We ran r2SCAN+U on Fe₇NbP₁₂O₄₈ [P1, #1] and found that its convex hull distance ΔE_hull is 155 meV atom⁻¹, its N(E_F) is 0.24 per eV per atom, its band value of the electronic specific heat coefficient is 37.4 mJ/(mol K²) and its mass per unit volume is 3.06 g/cc. When NiSmSi₃ [Cmmm, #65] is calculated with r²SCAN, the convex hull distance ΔE_hull is 0.0 meV atom⁻¹, the N(E_F) is 0.24 per eV per atom, the band value of the electronic specific heat coefficient is 2.80 mJ/(mol K²) and the mass per unit volume is 5.82 g/cc. We ran r²SCAN on Sc₄As₃ [I4̄3d, #220] and found that its convex hull distance ΔE_hull is 46 meV atom⁻¹, its atomization energy per atom is 4.89 eV per atom, its N(E_F) is 0.64 per eV per atom, its band value of the electronic specific heat coefficient is 10.64 mJ/(mol K²) and its mass per unit volume is 4.91 g/cc. We ran r2SCAN+rVV10 on As16Te3 [R-3m] and found that its convex hull distance ΔE_hull is 31 meV atom⁻¹, its atomization energy per atom is 2.94 eV per atom, its N(E_F) is 0.09 per eV per atom, its band value of the electronic specific heat coefficient is 4.2 mJ/(mol K²), its mass per unit volume is 5.89 g/cc and its formation energy per atom including spin-orbit coupling is 0.030 eV per atom. We ran r²SCAN on CuMgSr [C2/m, #12] and found that its convex hull distance ΔE_hull is 42 meV atom⁻¹, its atomization energy per atom is 2.52 eV per atom, its N(E_F) is 0.66 per eV per atom, its band value of the electronic specific heat coefficient is 4.65 mJ/(mol K²) and its mass per unit volume is 3.58 g/cc. When Mn₄MoSiC [Cmc2₁, #36] is calculated with r²SCAN, the convex hull distance ΔE_hull is 11 meV atom⁻¹, the atomization energy per atom is 4.61 eV per atom, the N(E_F) is 0.26 per eV per atom, the band value of the electronic specific heat coefficient is 4.27 mJ/(mol K²) and the mass per unit volume is 7.27 g/cc. We ran r²SCAN on ZnMn₄Hf₅ [P4/mmm, #123] and found that its convex hull distance ΔE_hull is 111 meV atom⁻¹, its atomization energy per atom is 4.68 eV per atom, its N(E_F) is 0.86 per eV per atom, its band value of the electronic specific heat coefficient is 20.3 mJ/(mol K²), its mass per unit volume is 11.44 g/cc and its formation energy per atom including spin-orbit coupling is -0.075 eV per atom. When Y2Cu2Si3 [Cmcm] is calculated with r²SCAN, the convex hull distance ΔE_hull is 41 meV atom⁻¹, the atomization energy per atom is 4.99 eV per atom, the N(E_F) is 0.21 per eV per atom, the band value of the electronic specific heat coefficient is 3.50 mJ/(mol K²) and the mass per unit volume is 5.38 g/cc. We ran r²SCAN on Y2Cu3Zn [Fmmm] and found that its convex hull distance ΔE_hull is 23 meV atom⁻¹, its atomization energy per atom is 3.84 eV per atom, its N(E_F) is 0.72 per eV per atom, its band value of the electronic specific heat coefficient is 10.20 mJ/(mol K²) and its mass per unit volume is 6.42 g/cc. When SnCaAs [P4/nmm, #129] is calculated with r2SCAN+rVV10, the convex hull distance ΔE_hull is 0.0 meV atom⁻¹, the atomization energy per atom is 3.79 eV per atom, the N(E_F) is 0.24 per eV per atom, the band value of the electronic specific heat coefficient is 1.68 mJ/(mol K²), the mass per unit volume is 4.84 g/cc and the formation energy per atom including spin-orbit coupling is -0.880 eV per atom. We ran r²SCAN on Mo₃Dy₂Si₄ [P2₁/c, #14] and found that its convex hull distance ΔE_hull is 5 meV atom⁻¹, its N(E_F) is 0.33 per eV per atom, its band value of the electronic specific heat coefficient is 7.02 mJ/(mol K²) and its mass per unit volume is 8.02 g/cc. We ran r²SCAN on ordered SrAg₂Sb₀.₅As₁.₅ [P4̄m2, #115] and found that its convex hull distance ΔE_hull is 62 meV atom⁻¹, its atomization energy per atom is 3.12 eV per atom, its N(E_F) is 0.25 per eV per atom, its band value of the electronic specific heat coefficient is 2.90 mJ/(mol K²), its mass per unit volume is 6.82 g/cc and its formation energy per atom including spin-orbit coupling is -0.500 eV per atom. We ran r²SCAN on In₆Er₁₁Si₄ [I4/mmm, #139] and found that its convex hull distance ΔE_hull is 0.0 meV atom⁻¹, its N(E_F) is 0.44 per eV per atom, its band value of the electronic specific heat coefficient is 21.6 mJ/(mol K²) and its mass per unit volume is 8.54 g/cc. We ran r²SCAN on Zn₂Cu₃Zr [P6₃/mmc, #194] and found that its convex hull distance ΔE_hull is 38 meV atom⁻¹, its atomization energy per atom is 3.56 eV per atom, its N(E_F) is 0.46 per eV per atom, its band value of the electronic specific heat coefficient is 6.42 mJ/(mol K²) and its mass per unit volume is 8.02 g/cc. When Mn3RhTe8 [R-3m] is calculated with r2SCAN+rVV10, the convex hull distance ΔE_hull is 36 meV atom⁻¹, the atomization energy per atom is 3.41 eV per atom, the N(E_F) is 0.38 per eV per atom, the band value of the electronic specific heat coefficient is 10.8 mJ/(mol K²), the mass per unit volume is 6.70 g/cc and the formation energy per atom including spin-orbit coupling is -0.395 eV per atom. We ran r²SCAN on Mg3PdZn8 [R3m] and found that its convex hull distance ΔE_hull is 34 meV atom⁻¹, its atomization energy per atom is 1.97 eV per atom, its N(E_F) is 0.27 per eV per atom, its band value of the electronic specific heat coefficient is 7.7 mJ/(mol K²) and its mass per unit volume is 6.36 g/cc. When Al₅CuIrLa [Imm2, #44] is calculated with r²SCAN, the convex hull distance ΔE_hull is 25 meV atom⁻¹, the atomization energy per atom is 4.77 eV per atom, the N(E_F) is 0.31 per eV per atom, the band value of the electronic specific heat coefficient is 5.92 mJ/(mol K²), the mass per unit volume is 6.10 g/cc and the formation energy per atom including spin-orbit coupling is -0.650 eV per atom. When TiInBa₂O₆ [Fm3̄m, #225] is calculated with r²SCAN, the convex hull distance ΔE_hull is 48 meV atom⁻¹, the atomization energy per atom is 5.55 eV per atom, the N(E_F) is 0.58 per eV per atom, the band value of the electronic specific heat coefficient is 13.6 mJ/(mol K²) and the mass per unit volume is 6.34 g/cc. When Ga₂Zn₃Mg₈ [Cmmm, #65] is calculated with r²SCAN, the convex hull distance ΔE_hull is 78 meV atom⁻¹, the atomization energy per atom is 1.89 eV per atom, the N(E_F) is 0.35 per eV per atom, the band value of the electronic specific heat coefficient is 10.7 mJ/(mol K²) and the mass per unit volume is 3.27 g/cc. We ran r²SCAN on Ir₃CoY₂Ge₄ [P4̄m2, #115] and found that its convex hull distance ΔE_hull is 53 meV atom⁻¹, its atomization energy per atom is 5.71 eV per atom, its N(E_F) is 0.54 per eV per atom, its band value of the electronic specific heat coefficient is 12.8 mJ/(mol K²), its mass per unit volume is 10.54 g/cc and its formation energy per atom including spin-orbit coupling is -0.722 eV per atom. We ran r²SCAN on SnMgSc₄C₂ [P6̄m2, #187] and found that its convex hull distance ΔE_hull is 98 meV atom⁻¹, its atomization energy per atom is 5.15 eV per atom, its N(E_F) is 0.37 per eV per atom, its band value of the electronic specific heat coefficient is 7.04 mJ/(mol K²), its mass per unit volume is 3.82 g/cc and its formation energy per atom including spin-orbit coupling is -0.613 eV per atom. When Y4CoAl [F-43m] is calculated with r²SCAN, the convex hull distance ΔE_hull is 16 meV atom⁻¹, the atomization energy per atom is 4.34 eV per atom, the N(E_F) is 0.58 per eV per atom, the band value of the electronic specific heat coefficient is 8.16 mJ/(mol K²) and the mass per unit volume is 4.91 g/cc. When InSc₂Se [R3̄m, #166] is calculated with r²SCAN, the convex hull distance ΔE_hull is 63 meV atom⁻¹, the atomization energy per atom is 4.38 eV per atom, the N(E_F) is 0.57 per eV per atom, the band value of the electronic specific heat coefficient is 5.40 mJ/(mol K²) and the mass per unit volume is 5.26 g/cc. When ordered PdSn₀.₅Si₀.₅ [Pmn2₁, #31] is calculated with r²SCAN, the convex hull distance ΔE_hull is 25 meV atom⁻¹, the atomization energy per atom is 4.52 eV per atom, the N(E_F) is 0.26 per eV per atom, the band value of the electronic specific heat coefficient is 1.20 mJ/(mol K²), the mass per unit volume is 8.76 g/cc and the formation energy per atom including spin-orbit coupling is -0.483 eV per atom. When Bi₂Ir [P2₁/c, #14] is calculated with r2SCAN+rVV10, the convex hull distance ΔE_hull is 0.0 meV atom⁻¹, the atomization energy per atom is 4.29 eV per atom, the N(E_F) is 0.07 per eV per atom, the band value of the electronic specific heat coefficient is 0.51 mJ/(mol K²), the mass per unit volume is 13.68 g/cc and the formation energy per atom including spin-orbit coupling is 0.013 eV per atom. When In₄Ru [Im3̄m, #229] is calculated with r²SCAN, the convex hull distance ΔE_hull is 71 meV atom⁻¹, the atomization energy per atom is 3.30 eV per atom, the N(E_F) is 0.58 per eV per atom, the band value of the electronic specific heat coefficient is 6.80 mJ/(mol K²) and the mass per unit volume is 7.75 g/cc. When In₂Pt₄Pd₃ [C2/m, #12] is calculated with r²SCAN, the convex hull distance ΔE_hull is 18 meV atom⁻¹, the atomization energy per atom is 4.83 eV per atom, the N(E_F) is 0.51 per eV per atom, the band value of the electronic specific heat coefficient is 10.89 mJ/(mol K²), the mass per unit volume is 15.34 g/cc and the formation energy per atom including spin-orbit coupling is -0.385 eV per atom. When AuLa₂O₄ [I4/mmm, #139] is calculated with r²SCAN, the convex hull distance ΔE_hull is 93 meV atom⁻¹, the atomization energy per atom is 5.92 eV per atom, the N(E_F) is 0.06 per eV per atom, the band value of the electronic specific heat coefficient is 0.98 mJ/(mol K²), the mass per unit volume is 8.28 g/cc and the formation energy per atom including spin-orbit coupling is -2.689 eV per atom. When AgNb2S4 [P3m1] is calculated with r2SCAN+rVV10, the convex hull distance ΔE_hull is 12 meV atom⁻¹, the atomization energy per atom is 5.21 eV per atom, the N(E_F) is 0.39 per eV per atom, the band value of the electronic specific heat coefficient is 6.44 mJ/(mol K²) and the mass per unit volume is 5.32 g/cc. We ran r²SCAN on GaFe₄V₃ [R3̄m, #166] and found that its convex hull distance ΔE_hull is 69 meV atom⁻¹, its atomization energy per atom is 4.54 eV per atom, its N(E_F) is 0.85 per eV per atom, its band value of the electronic specific heat coefficient is 15.92 mJ/(mol K²) and its mass per unit volume is 7.37 g/cc. When TiZr₂Mg [P4/mmm, #123] is calculated with r²SCAN, the convex hull distance ΔE_hull is 18 meV atom⁻¹, the atomization energy per atom is 4.44 eV per atom, the N(E_F) is 0.87 per eV per atom, the band value of the electronic specific heat coefficient is 8.16 mJ/(mol K²) and the mass per unit volume is 4.88 g/cc. When Ir₃NiSr₂Si₄ [P4̄m2, #115] is calculated with r²SCAN, the convex hull distance ΔE_hull is 99 meV atom⁻¹, the atomization energy per atom is 5.59 eV per atom, the N(E_F) is 0.56 per eV per atom, the band value of the electronic specific heat coefficient is 13.1 mJ/(mol K²), the mass per unit volume is 8.81 g/cc and the formation energy per atom including spin-orbit coupling is -0.759 eV per atom.